Simulation summary

* Sr2Ir in I4/mcm: LDA unit-cell volume (12 atoms) 329.6 Å³
* Ni3BIO8 in R-3m: r2SCAN+U unit-cell volume (hexagonal axes, 39 atoms) 477.4 Å³
* defect chalcopyrite zinc thiogallate: r2SCAN+rVV10 unit-cell volume 288.0 Å³, number of formula units Z 2
* LiSc2C in P3m1: r²SCAN unit-cell volume 233.8 Å³, number of atoms in the cell 12, volume per atom 19.48 Å³